First-principles data

formula; space group; case; functional; remark; result
Cs2CoPdO4; C2/m, #12; -; r2SCAN+U+rVV10; -; "electron mass (at 15° from the normal to the bc plane) 5.3 m_e; electron mass (at 15° from c) 24 m_e"
Ca6W2N6O; R-3; -; r2SCAN; -; "lattice constant a 7.348 Å; lattice constant c 15.77 Å; density 4.785 g/cm³; mean distance to the nearest neighbour 2.112 Å; shortest distance from W to its first shell of neighbours 1.851 Å; longest distance from W to its first shell of neighbours 1.851 Å"
Gd2Cl3; C2/m, #12; 600 K; r2SCAN+rVV10; -; "median speed (heat carriers along the worst direction) 1.1 km/s; median lifetime (heat carriers along the worst direction) 10 ps"
Dy2OS2; Pnma, #62; native Dy interstitial, growth conditions giving the lowest defect formation energy; r2SCAN with HSE06 band edges; -; "formation energy with Fermi level at valence band top (charge +3) -2.77 eV; formation energy with Fermi level at valence band top (charge +2) -0.66 eV; formation energy with Fermi level at valence band top (charge +1) 2.03 eV; formation energy with Fermi level at valence band top (charge 0) 5.03 eV; formation energy with Fermi level at valence band top (charge -1) 8.40 eV"
La2Ru3Si5; P4/mnc, #128; -; r2SCAN; -; "plasma frequency 1.71 eV; rms Fermi velocity 2.28 ×10⁵ m/s; resistivity times mean free path 42.5 ×10⁻¹⁶ Ω m²; lowest plasma frequency 1.56 eV; highest plasma frequency 1.99 eV; resistivity times mean free path along best axis 33.9 ×10⁻¹⁶ Ω m²"
HfSnO4; Cmmm, #65; (110) surface, O termination above Sn, from the bulk band edges; HSE06; -; surface ionization energy 9.24 eV
LaSn2; Cmmm; -; r2SCAN; -; "colour CIELAB (L*) 78; colour CIELAB (a*) 2; colour CIELAB (b*) 0.00; colour CIELAB (C*) 2"
Co3Al2; R-3m, #166; uniaxial strain ε = -0.8% along [0001]; EAM (force field); -; "energy relative to the unstrained cell 0.305 meV/atom; uniaxial stress, positive in tension -0.880 GPa"
CoAuZn5; P4/mmm, #123; -; r2SCAN; -; states at the Fermi level 0.36 per eV per atom
TbNiGa2; Cmcm, #63; -; r2SCAN; -; "interband ε2 (0.5 eV) 41; interband ε2 (0.75 eV) 30; interband ε2 (1 eV) 22; interband ε2 (1.25 eV) 23; interband ε2 (1.5 eV) 31; interband ε2 (2 eV) 19"
Hf6ZnGa; P4/mmm, #123; -; r2SCAN; -; "interband ε2 (3 eV) 13; interband ε2 (5 eV) 8.3"
Ta(110)/cubic LaAlO3(110) Schottky contact; -; -; r2SCAN+rVV10 with HSE06 band edges; this method failed a lab check: a barrier's change between two metals on one substrate; "electron barrier 0.46 eV; hole barrier 4.41 eV"
3C-SiC; F-43m, #216; H–O defect pair (H_i–O_C); HSE06; shallow levels aren't counted; "highest stable charge 3 e; lowest stable charge 1 e"
Mo3Pd2N; P4132; (001) surface, 8.5 Å film; HSE06; doubtful: it includes the strain energy of another functional's geometry; surface energy 2.74 J/m2
LiAuF2; R-3m; -; r2SCAN shifted to the HSE06 gap; -; "theoretical onset above band gap 1.37 eV; onset of direct absorption at 10 per μm 3.55 eV; direct absorption at 589 nm 0.00 per μm; efficiency of an ideal solar cell 0.5 μm thick by direct absorption 0.6 %"
Pt(001) in contact with ZrO2(101) (tetragonal zirconia structure); -; -; r2SCAN+rVV10 with HSE06 band edges; -; electron barrier 2.41 eV